Crystal	Space group	System	Theory	Remark	Result
BiCoTeO$_{6}$	P-31c	-	r2SCAN+U	-	electron density-of-states effective mass 4.7 m_0; electron effective density of states (Nc) at 300 K 2.5e+20 cm⁻³; energy separation to the next conduction band 0.23 eV; hole effective mass m$_{p}$* 1.5 m_0; density of states effective mass of holes 2.2 m_0; effective valence band density of states (300 K) 8.4e+19 cm⁻³
HfTiGe$_{2}$Sb$_{2}$	P4mm	-	r²SCAN	-	interband imaginary permittivity ε″ at 0.5 eV 21; interband imaginary permittivity ε″ at 0.75 eV 17; interband imaginary permittivity ε″ at 1 eV 17; interband imaginary permittivity ε″ at 1.25 eV 16; interband imaginary permittivity ε″ at 1.5 eV 16; interband imaginary permittivity ε″ at 2 eV 23
BiRuO$_{4}$	C2/c	-	r²SCAN	-	energy above hull (E$_{hull}$) 0.0 meV per atom; E$_{coh}$ 4.52 eV atom⁻¹; mass per unit volume 8.35 g/cm3; formation enthalpy with spin-orbit coupling -1.125 eV atom⁻¹
V$_{6}$O$_{13}$	C2/m	-	LAK	-	magnetic moment 0.2 μB per atom
Au$_{6}$ZnSb	C2/m	-	r²SCAN	-	n(Au 5d) per atom summed over filled states 9.7; mean energy of the filled gold 5d states measured from the Fermi level -4.46 eV; n(Zn 3d) per atom summed over filled states 10; mean energy of the filled zinc 3d states measured from the Fermi level -7.59 eV; n(Sb 5s) per atom summed over filled states 1.9; mean energy of the filled antimony 5s states measured from the Fermi level -9.35 eV
HfGeMoO$_{6}$	P4$_{2}$nm	-	r2SCAN+U	-	CBM effective mass 6.80 m_0
VSn$_{2}$Pt$_{2}$S$_{10}$	P-3m1	-	TASK	-	magnetic moment 0.1 μB per atom
ZnGaAsS	R3m	point defect C$_\text{As}$	DD-RSH-CAM	-	charge-state transition level (-1/0) referenced to the VBM 0.04 eV; charge-state transition level (-1/0) under the CBM 2.15 eV
chalcopyrite MgGeAs$_{2}$	-	point defect v$_\text{Ge}$	r2SCAN with HSE06 band edges	further charges may be stable	charge-state transition level (+1/+2) referenced to the VBM 0.20 eV; charge-state transition level (+1/+2) under the CBM 1.30 eV; charge-state transition level (0/+1) referenced to the VBM 0.21 eV; charge-state transition level (0/+1) under the CBM 1.30 eV; charge-state transition level (-2/0) referenced to the VBM 1.30 eV; charge-state transition level (-2/0) under the CBM 0.21 eV
CoNi5	Cmmm	-	r2SCAN + SOC	-	spin contribution to the magnetization 1.05 T
La$_{4}$NiAg$_{3}$	Pmm2	-	r²SCAN	-	magnetic moment 0.0 μB per atom
Ni$_{2}$ZnGa	Fm-3m	-	r²SCAN	metallic, and in good metals electrons carry most of the heat	ratio of bulk modulus to shear modulus 4.19; longitudinal wave velocity 5.08 km s⁻¹; transverse wave speed c$_{T}$ 2.16 km s⁻¹; average sound velocity 2.44 km s⁻¹; T$_{Debye}$ 320 K; κ$_{min}$ 1.0 W/mK
SrMgZnF6	P-31c	-	r²SCAN	-	Fröhlich α (electrons) 4.47; polaron binding energy E$_{pol}$ (electron) 214 meV; e⁻ polaron eff. mass 1.7 m_0; average LO phonon energy 45 meV
CaAg$_{2}$O$_{4}$	I4$_{1}$/a	point defect C$_\text{O}$	r2SCAN with HSE06 band edges	-	no. of unpaired e⁻ (charge +1) 1; no. of unpaired e⁻ (charge 0) 0.00
RbEuI$_{3}$	Cmcm	-	r2SCAN+rVV10	-	hole effective mass along a 25 m_0; effective hole mass along the crystallographic c axis 26 m_0
SrHgAl2Br8	R-3	-	r2SCAN+rVV10	-	energy above hull (E$_{hull}$) 66 meV per atom; E$_{coh}$ 3.23 eV atom⁻¹; mass per unit volume 4.12 g/cm3; formation enthalpy with spin-orbit coupling -1.383 eV atom⁻¹
ScGeTe$_{3}$	P2$_{1}$/m	-	r2SCAN+rVV10	-	shortest Ge–Te bond length 2.70 Å; shortest Sc–Te bond length 2.89 Å
MnFe$_{2}$O$_{5}$	Cmcm	-	PBEsol+DMFT at 600 K with no U on the anions, paramagnetic, at long wavelengths	-	long-wavelength index of refraction from dynamical mean-field theory 2.48
AgZn$_{3}$Ga	Cmcm	-	r²SCAN	-	reflection dip wavelength λ$_{dip}$ 720 nm; reflectance R(λ$_{dip}$) 72 %
HfVCS	P-6m2	on the lattice of HfNbCS	PBEsol+SOC	-	DOS within ~0.2 eV of E$_{F}$ 0.542 states/eV per atom
RhAuCu$_{14}$	Amm2	neutral point defect v$_\text{Cu}$ (site 7 of 7), 48-atom supercell	HSE06	-	DOS within ~0.4 eV of E$_{F}$ 0.268 states/eV per atom
CdGa$_{4}$As$_{4}$Se	R3m	point defect Mg$_\text{Ga}$, 3a site at x = 0, y = 0, z = 0.2, growth conditions giving the lowest defect formation energy	r2SCAN with HSE06 band edges	-	ΔH$_{f}$ (E$_{F}$ = E$_{VBM}$ + E$_{g}$/2) 0.81 eV
Sn$_{7}$Te$_{10}$	R-3m	-	r2SCAN+rVV10	-	average Sn vibrational frequency ω$_{av}$ 93 cm^-1; average Te vibrational frequency ω$_{av}$ 90 cm^-1
V$_{8}$CrMn	C2/m	-	MACE-MPA-0 (machine-learned potential)	-	volume 13 Å³/atom